First-principles data

2H-LiNbSe2 was studied in r2SCAN+rVV10, where its density equals 5.95 g cm⁻³ and its crystal binding energy relative to isolated atoms equals 4.70 eV atom⁻¹. Within r2SCAN, Cs2W2O7 (Cmce) is found to have a density of 5.45 g cm⁻³, an energy above the convex hull of competing phases of 46 meV atom⁻¹ and a crystal binding energy relative to isolated atoms of 5.73 eV atom⁻¹. H2 Mo1 Ta2 (C2/m) was studied in PBEsol, where its density equals 13.77 g cm⁻³ and its Fermi-level density of states equals 0.27 per eV per atom. Measurements on Co1 Sb1 Te1 (marcasite type, Pnnm) find a density of 8.11 g/cm³ (298 K, X-ray density). Within r2SCAN, Co1 Sb1 Te1 (Pmn2_1) is found to have a density of 8.16 g cm⁻³, an energy above the convex hull of competing phases of -21 meV atom⁻¹, a crystal binding energy relative to isolated atoms of 3.36 eV atom⁻¹ and a Fermi-level density of states of 0.23 per eV per atom. calcium antimonide (Pnma) was studied in r2SCAN, where its density equals 3.74 g cm⁻³, its energy above the convex hull of competing phases equals -1 meV atom⁻¹ and its crystal binding energy relative to isolated atoms equals 3.49 eV atom⁻¹. LaAuIn (P-62m) was studied in r2SCAN, where its density equals 9.81 g cm⁻³, its energy above the convex hull of competing phases equals -44 meV atom⁻¹, its crystal binding energy relative to isolated atoms equals 4.12 eV atom⁻¹ and its Fermi-level density of states equals 0.44 per eV per atom. Cu10 Ir5 Ru2 Ta3 (P4/mmm) was studied in PBE, where its density equals 14.23 g cm⁻³, its energy above the convex hull of competing phases equals 33 meV atom⁻¹, its crystal binding energy relative to isolated atoms equals 5.73 eV atom⁻¹ and its Fermi-level density of states equals 0.44 per eV per atom. spinel ZnCo2S4 was studied in PBE, where its density equals 4.63 g cm⁻³, its energy above the convex hull of competing phases equals 14 meV atom⁻¹ and its crystal binding energy relative to isolated atoms equals 3.87 eV atom⁻¹. Co9 Fe2 Ni6 Y2 (R-3m) was studied in r2SCAN, where its density equals 8.15 g cm⁻³, its crystal binding energy relative to isolated atoms equals 4.79 eV atom⁻¹ and its Fermi-level density of states equals 0.781 per eV per atom. Within r2SCAN, LiAgF3 (P21/c) is found to have a density of 4.39 g cm⁻³, an energy above the convex hull of competing phases of 48 meV atom⁻¹ and a crystal binding energy relative to isolated atoms of 3.43 eV atom⁻¹. Cs2 Ge1 I6 Sn1 (I4/m) was studied in r2SCAN+rVV10, where its density equals 4.65 g cm⁻³ and its energy above the convex hull of competing phases equals 14 meV atom⁻¹. Al2 Ba2 O8 W1 (P4bm) was studied in r2SCAN, where its density equals 5.27 g cm⁻³, its energy above the convex hull of competing phases equals 103 meV atom⁻¹ and its crystal binding energy relative to isolated atoms equals 6.24 eV atom⁻¹. Within r2SCAN, Ac1 H1 O1 (Pnma) is found to have a density of 7.73 g cm⁻³, an energy above the convex hull of competing phases of -61 meV atom⁻¹ and a crystal binding energy relative to isolated atoms of 5.26 eV atom⁻¹. In the lab, WC (P-6m2) shows a density of 15.63 g/cm³ (given as specific gravity) and a cohesive energy of 376 kcal/mol, or 8.15 eV per atom. Within r2SCAN, WC (P63/mmc) (no spin) is found to have a density of 15.90 g cm⁻³, a crystal binding energy relative to isolated atoms of 7.73 eV atom⁻¹ and a Fermi-level density of states of 0.217 per eV per atom. Within r2SCAN, Al2 B2 Fe1 (Fmmm) is found to have a density of 4.10 g cm⁻³, an energy above the convex hull of competing phases of 380 meV atom⁻¹, a crystal binding energy relative to isolated atoms of 4.66 eV atom⁻¹ and a Fermi-level density of states of 0.28 per eV per atom. Within r2SCAN+rVV10, Ba2AsCl (P63/mmc) is found to have a density of 4.39 g cm⁻³ and a crystal binding energy relative to isolated atoms of 4.21 eV atom⁻¹.